Calculated properties

Mo1 Nb3 W1 [No. 12] was studied in DFT (r2SCAN), where its spectral extent of optical hyperbolicity equals 0.00 eV and its average interband ε₂ between 800 and 2500 nm equals 43.
Ag2 Ca4 Ga1 [No. 166] was studied in DFT (r2SCAN), where its spectral extent of optical hyperbolicity equals 0.00 eV and its average interband ε₂ between 800 and 2500 nm equals 42.
Ag2 Ga1 Mg3 [No. 123] was studied in DFT (r2SCAN), where its spectral extent of optical hyperbolicity equals 0.00 eV and its average interband ε₂ between 800 and 2500 nm equals 33.
Within r2SCAN+rVV10, As2 La6 P1 Te3 [No. 12] is found to have a spectral extent of optical hyperbolicity of 0.00 eV and an average interband ε₂ between 800 and 2500 nm of 5.7.
Au1 Pt1 Sr2 [No. 11] was studied in DFT (r2SCAN), where its spectral extent of optical hyperbolicity equals 0.00 eV and its average interband ε₂ between 800 and 2500 nm equals 7.1.
SnTe2 [P63mc] was studied in r2SCAN+rVV10, where its spectral extent of optical hyperbolicity equals 0.00 eV and its average interband ε₂ between 800 and 2500 nm equals 25.
Ag4 Al4 Sc3 [No. 71] was studied in DFT (r2SCAN), where its spectral extent of optical hyperbolicity equals 0.00 eV and its average interband ε₂ between 800 and 2500 nm equals 37.
Within DFT (r2SCAN), Ca1 Ga5 Pd1 Pt1 [No. 44] is found to have a spectral extent of optical hyperbolicity of 0.00 eV and an average interband ε₂ between 800 and 2500 nm of 39.
Al1 C2 Ge1 Hf4 [No. 187] was studied in DFT (r2SCAN), where its spectral extent of optical hyperbolicity equals 0.00 eV and its average interband ε₂ between 800 and 2500 nm equals 27.
Within DFT (r2SCAN), Ag1 La2 Ni2 [No. 127] is found to have a spectral extent of optical hyperbolicity of 0.00 eV and an average interband ε₂ between 800 and 2500 nm of 43.
Al9 Pd4 Sc11 [No. 65] was studied in DFT (r2SCAN), where its spectral extent of optical hyperbolicity equals 0.00 eV and its average interband ε₂ between 800 and 2500 nm equals 35.
Within DFT (r2SCAN), Ag1 Ca4 Pt3 [No. 25] is found to have a spectral extent of optical hyperbolicity of 0.00 eV and an average interband ε₂ between 800 and 2500 nm of 15.
Hf4 Ir1 Si1 [No. 124] was studied in DFT (r2SCAN), where its spectral extent of optical hyperbolicity equals 0.00 eV and its average interband ε₂ between 800 and 2500 nm equals 43.
Within DFT (r2SCAN), Ca2 Ga1 Pt4 Zn3 [No. 115] is found to have a spectral extent of optical hyperbolicity of 0.00 eV and an average interband ε₂ between 800 and 2500 nm of 40.
Ir4 Sc3 Ta1 [No. 139] was studied in DFT (r2SCAN), where its spectral extent of optical hyperbolicity equals 0.00 eV and its average interband ε₂ between 800 and 2500 nm equals 27.
Au3 Ta1 [No. 123] was studied in DFT (r2SCAN), where its spectral extent of optical hyperbolicity equals 0.00 eV and its average interband ε₂ between 800 and 2500 nm equals 36.